compound  space group  system  functional  average κL at 300 K (HSE06, BTE) [W/(m K)]  lowest directional lattice thermal conductivity at 300 K from the Boltzmann transport equation with HSE06 [W/(m K)]  lattice thermal conductivity anisotropy ratio κ_max/κ_min at 300 K (BTE, HSE06)  HSE06 mean relative line width of the phonon modes at 300 K from the Peierls-Boltzmann equation [%]  off-diagonal share of the lattice thermal conductivity at 300 K in an HSE06 BTE calculation [%]
ZrSnO4  Cmmm  temperature: 300  Boltzmann equation in the hybrid HSE06  30.45  24.85  1.62  1.26  0.99